Calculated properties

C7H11NO5 (P-1), +2% uniaxial strain along [010], other dimensions held by rVV10 (remark: doubtful) -> directionally averaged hole effective mass (harmonic mean) 7.376 m_e
Ba2Sr2AgAuO4F2 (Cm), 2 + 2 superlattice by hybrid DFT (HSE06) (remark: doubtful) -> directionally averaged hole effective mass (harmonic mean) 6.396 m_e
InAlSe3 (R3m) by LDA+SOC -> directionally averaged hole effective mass (harmonic mean) 0.545 m_e
thallium hexafluoroantimonate (TlSbF6) (R-3) by DFT-PBEsol -> directionally averaged hole effective mass (harmonic mean) 3.107 m_e, Voigt–Reuss–Hill shear modulus 7.09 GPa, Young's modulus (Voigt–Reuss–Hill average) 18.65 GPa, total-energy difference E − E_R-3m -1.06 meV per atom, polycrystalline P-wave velocity 2.162 km s⁻¹
hexagonal K3Bi (P63/mmc), at 4 GPa by DFT-PBEsol (remark: doubtful) -> directionally averaged hole effective mass (harmonic mean) 1.068 m_e
Si2STe2Se (Cm) by r2SCAN+D3(BJ) -> directionally averaged hole effective mass (harmonic mean) 1.183 m_e, highest Γ-point phonon frequency of the simulation cell 533.8 cm^-1, ΔE_mix vs. Cm Si2SSe3 and Cm Si2STe3 6.368 meV per atom
SrGeF (C2/m) by DFT (r2SCAN) -> directionally averaged hole effective mass (harmonic mean) 0.870 m_e
SrLaAgS3 (C2/m) by DFT-PBEsol (remark: doubtful) -> directionally averaged hole effective mass (harmonic mean) 0.442 m_e
CsRb2MnO4 (I-4) by HISS (remark: doubtful) -> directionally averaged hole effective mass (harmonic mean) 4.474 m_e
BiFeB2O6 (R-3) by DFT (r2SCAN) (remark: not the ground state) -> directionally averaged hole effective mass (harmonic mean) 1.199 m_e, largest local spin magnetic moment μ_spin 4.120 Bohr magnetons
SrPb4Se4S (Immm), -3% biaxial strain in the (100) plane, other dimensions held by DFT (r2SCAN) (remark: doubtful) -> directionally averaged hole effective mass (harmonic mean) 0.207 m_e
Na2SnGeCl6 (R3) by EV93 -> directionally averaged hole effective mass (harmonic mean) 0.835 m_e
HfAuGa (F-43m) by LMBJ -> directionally averaged hole effective mass (harmonic mean) 0.733 m_e
K2HgGeSe4 (I-42m) by DFT (r2SCAN) (remark: doubtful) -> directionally averaged hole effective mass (harmonic mean) 1.123 m_e
Li2TlGaSe4 (I-4) by SOGGA -> directionally averaged hole effective mass (harmonic mean) 0.491 m_e
Sr3PtO4 (I4/mmm) by DFT-PBEsol (remark: doubtful) -> directionally averaged hole effective mass (harmonic mean) 2.031 m_e